Computed values

According to r2SCAN+U, Ba3HfV2O9 (C2) (300 K) has a cubic forces at classical thermal displacements percent of harmonic of 14, a four phonon percent of heat carrying phonons scattering of 3 and a tunnelling percent of conductivity of 10.
At the DFT-r2SCAN level, the (10-13) surface of TiBeGa (P63/mmc) shows a surface energy of 2.14 J/m2.
According to r2SCAN+D4, a two-dimensional structure of TeS2 (C2) (2L) has a surface electron affinity of 3.88 eV.
At the DFT-HSE06 level, a carbon atom occupying an aluminum site in amorphous ZrAlO (atomic ratio Zr:Al:O = 18.2:18.2:63.6) (remark: this method missed its lab check; a learned potential made the glass) shows a standard deviation over sites of the vertical level above valence band (charge 0 to +1) of 0.70 eV.
At the GLLB-SC level, Mg2Ge2P3As (C2) shows a mean electron effective mass of 0.42 m_e.
At the r2SCAN+U level, KMnHP3O10 (P-1) shows a mean Bader basin volume (K) of 21.6 Å³, a mean Bader basin volume (Mn) of 7.8 Å³, a mean Bader basin volume (H) of 1.1 Å³, a mean Bader basin volume (P) of 2.9 Å³ and a mean Bader basin volume (O) of 16.5 Å³.
At the r2SCAN+U level, FeB2O4 (P-1) shows a mean on site force constant (Fe) of 155 N/m, a mean on site force constant (B) of 495 N/m and a mean on site force constant (O) of 378 N/m.
At the DFT-r2SCAN level, MgInSn (I4mm) shows a nearest neighbours (Mg–Sn) of 3.15 Å and a nearest neighbours (Mg–In) of 3.17 Å.
According to DFT-r2SCAN, ordered Ta1.5Nb2.5Pt (Amm2) (sheared by +2.4% between the [010] and [100] axes) has a lowest optical phonon at the zone centre (negative if imaginary) of 50.96 cm⁻¹.
According to DFT-r2SCAN, the (100) surface of Sr3Cu2Ga4 (C2/m) (outermost layer a half layer of Sr, subsurface Ga) has a surface energy of 0.80 J/m2.
At the DFT-r2SCAN level, ZrTa2Nb (P4/mmm) shows a volume of 19.3 Å³/atom.
At the DFT-r2SCAN level, EuNi9In2 (P4/mbm) shows a states at the Fermi level of 0.81 per eV per atom.